r2SCAN meta-GGA predicts that Ra2NdBiO6 in R-3m, rhombohedral has a cell volume V (hexagonal axes) of 1098 Å³, a number of formula units Z of 6 and a volume per atom of 18.30 Å³.
r2SCAN meta-GGA predicts that Li2CaZrS4 in P2/m, monoclinic has a cell volume V of 155.3 Å³ and a number of formula units Z of 1.
PET-OMat-S (machine-learned potential) gives CoSn in Pm-3m a cell volume V (2 atoms) of 31.40 Å³.
DFT-LDA predicts that Mn3B4 in Immm has a cell volume V (Z = 2) of 104.6 Å³ and a volume per atom of 7.470 Å³.
vdW-DF predicts that Pd3TeSe in R3 has a cell volume V (hexagonal axes, Z = 3) of 335.3 Å³.
HSE06 hybrid DFT gives ordered Na2.5Li0.5Sb in P4/mmm, tetragonal a cell volume V (8 atoms) of 202.2 Å³.
HSE06 hybrid DFT gives LuNiC2 in P4/nmm a cell volume V (8 atoms) of 87.41 Å³.
DFT (PBEsol) predicts that Zn3N2 in C2/m has a cell volume V of 325.2 Å³, a number of atoms in the cell of 30 and a volume per atom of 10.84 Å³.
SOGGA11-X predicts that BaCaBiSbO6 in R3, rhombohedral has a cell volume V (hexagonal axes) of 453.1 Å³ and a number of atoms in the cell of 30.
r2SCAN meta-GGA predicts that Rb2LaBiSe4 in P2/m has a cell volume V of 266.5 Å³ and a number of atoms in the cell of 8.
r2SCAN meta-GGA gives HfSn3Zr4N2 in Fmmm, orthorhombic a cell volume V of 778.7 Å³ and a number of formula units Z of 4.
r2SCAN meta-GGA gives BaAgSF in P4/nmm a cell volume V (8 atoms) of 168.8 Å³ and a volume per atom of 21.10 Å³.
HSE06 hybrid DFT predicts that Ba2ScAgO4 in P4/mmm, tetragonal has a cell volume V (Z = 1) of 143.3 Å³.
MS-B86bl gives AlGeO3 in P-31m, trigonal a cell volume V of 118.9 Å³ and a number of formula units Z of 2.
HSE06 hybrid DFT predicts that NaCuBrI in P3m1, trigonal has a cell volume V of 127.1 Å³ and a number of atoms in the cell of 4.
optB88-vdW predicts that CuAu-ordered silver indium diselenide in P-4m2, tetragonal has a cell volume V of 116.7 Å³ and a number of atoms in the cell of 4.
DFT (PBEsol) predicts that Ag2GaBSe4 in Aem2, orthorhombic has a cell volume V (32 atoms) of 692.8 Å³ and a volume per atom of 21.65 Å³.
PET-OMat-S (machine-learned potential) predicts that BaPdSi3 in Fmm2, orthorhombic has a cell volume V (20 atoms) of 403.9 Å³.
r2SCAN+rVV10 predicts that famatinite (Cu3SbS4) has a cell volume V of 305.9 Å³ and a number of atoms in the cell of 16.
DFT (PBEsol) predicts that Nb6ON5 in I4/mmm, tetragonal has a cell volume V (24 atoms) of 299.2 Å³.
r2SCAN meta-GGA predicts that KHg2AlS4 in I222 has a cell volume V of 418.2 Å³ and a number of atoms in the cell of 16.
DFT (PBEsol) predicts that In8AlGaP6Sb4 in C2 (remark: doubtful: it relaxed to a cell whose proportions differ from the given one's by over 8%) has a cell volume V of 1110 Å³, a number of formula units Z of 2 and a volume per atom of 27.74 Å³.
MS0 predicts that ordered Sn0.5Ge0.5C5 in P3m1, trigonal has a cell volume V (12 atoms) of 109.3 Å³.
DFT (PBEsol) gives Ni2AgSb in P4/mmm, tetragonal a cell volume V of 57.31 Å³ and a number of formula units Z of 1.
r2SCAN+rVV10 predicts that Cu2Ni3Sn2 in R-3m has a cell volume V (hexagonal axes) of 285.9 Å³ and a number of formula units Z of 3.
MS-PBEl gives La4SnPbGe4 in P4/m, tetragonal a cell volume V (Z = 1) of 266.1 Å³.
DFT-LDA predicts that ordered Sr0.5Ca0.5 in Pmma, orthorhombic has a cell volume V of 168.1 Å³ and a number of atoms in the cell of 4.
HSE06 hybrid DFT gives mercury(I) fluoride in I4/mmm, tetragonal a cell volume V of 159.8 Å³ and a number of atoms in the cell of 8.
r2SCAN meta-GGA gives YIn2 in Imma, orthorhombic a cell volume V of 307.6 Å³ and a number of atoms in the cell of 12.
r2SCAN meta-GGA predicts that Ge3Si2C in Imm2, orthorhombic has a cell volume V (12 atoms) of 211.4 Å³ and a volume per atom of 17.61 Å³.
r2SCAN meta-GGA gives Ba3SrAu4Sn2 in C2, monoclinic a cell volume V of 595.2 Å³ and a number of formula units Z of 2.
DFT (PBEsol) predicts that niobium oxide arsenate in P4/n, tetragonal has a cell volume V (Z = 2) of 176.2 Å³.